compound  symmetry  system  functional  remark  result
monoclinic CaV3O8  C2/m, No. 12  XPS O 1s signal  HSE06 hybrid DFT  -  EB referred to the valence-band maximum (VBM) 527.09 eV
hexagonal Er(ClO4)3  P63/m, No. 176  -  r2SCAN meta-GGA  4f levels left out  E_hull 110 meV per atom; density 3.78 g/cm³
orthorhombic TaNbMo6  Amm2, No. 38  -  r2SCAN meta-GGA  -  heat of formation -0.1 eV atom⁻¹
monoclinic ZrNiAl3  P21/m, No. 11  -  r2SCAN meta-GGA  -  color coordinate L* 77; colour parameter a* 0.00; color parameter b* 1; CIELAB chroma C* 1
tetragonal C10H6Cl6HgN2  P-4b2, No. 117  -  r2SCAN+rVV10  -  Hg 5d PDOS per atom integrated over occupied states 10; occupied Hg 5d band centre relative to the VBM -4.91 eV; C 2p PDOS per atom integrated over occupied states 2.7; occupied C 2p band centre relative to the VBM -5.36 eV; N 2p PDOS per atom integrated over occupied states 3.5; occupied N 2p band centre relative to the VBM -4.49 eV
orthorhombic NbAu5  Cmmm, No. 65  -  HSE06 hybrid DFT  -  cell volume per atom 18 Å^3/atom
orthorhombic BaCo2Sn8  Cccm, No. 66  -  r2SCAN meta-GGA  -  elastic modulus c11 78.0 GPa; elastic modulus c12 34.8 GPa; elastic modulus c13 42.7 GPa; elastic modulus c22 119 GPa; elastic modulus c23 27.2 GPa; elastic modulus c33 117 GPa
orthorhombic V6WPd  Cmmm, No. 65  -  HSE06 hybrid DFT  doubtful: it includes the strain energy of another functional's geometry  configurational energy (I4/mmm ordering taken as zero) -41.18 meV per atom